[r2SCAN] Pd3MnHf4 (P4/mmm, #123): magnetic moment = 0.00 μB/formula unit
[r2SCAN+U+rVV10] V(CO3)2 (vanadium(IV) carbonate) (P-1, #2): net moment per formula unit = 0.00 μB
[r2SCAN] RhSbTe (P213): total magnetic moment = 0.00 μB per formula unit
[HSE06] filled skutterudite Os4EuSb12 (remark: in its own antiferromagnetic order): total spin moment = 0.00 μB per formula unit
[PBE0] PbSbF5 (Cm, #8): net moment = 0.00 μB per formula unit
[r2SCAN] Ti6UP (Pm-3, #200): net moment per formula unit = 0.00 μB
[r2SCAN] In4CdSb4S (Imm2, #44): magnetic moment = 0.00 μB per formula unit
[r2SCAN] CaFe2Al8Si2 (Cmcm): magnetic moment = 0.00 μB/formula unit